monoclinic AlNbO4 by r²SCAN => average distance d_avg from Al to the 6 nearest atoms 1.909 Å